First-principles data

PBEsol predicts that tetragonal ScFe4Ga4Al4 (I4/mmm) has a resistivity at 300 K of 23.0 μΩ cm.
r2SCAN gives hexagonal PdRh3 (P-6m2) a resistivity at 300 K of 16.6 μΩ cm.